Computed values

cubic Pt₃Ga₇ (space group Im3̄m) by DFT-r2SCAN → unit cell volume 680.8 Å³, number of formula units Z 4
monoclinic AuSbF₂ (space group C2) by r2SCAN+rVV10 → unit cell volume 2504 Å³, number of formula units Z 36